PBEsol run on InGa2N2As (Imm2, no. 44) finished: volume of the conventional unit cell = 187.1 Å³, number of formula units Z = 2
r2SCAN run on CaLaRhCo (Amm2, no. 38) (remark: doubtful: it relaxed to a cell whose proportions differ from the given one's by over 8%) finished: unit cell volume (Z = 2) = 191.5 Å³
r2SCAN run on BaZn5Ga7 (Imm2, no. 44) finished: unit cell volume (26 atoms) = 474.2 Å³, volume per atom = 18.24 Å³
r2SCAN run on YCdScO4 (Pnma, no. 62) finished: unit cell volume (Z = 4) = 350.6 Å³, volume per atom = 12.52 Å³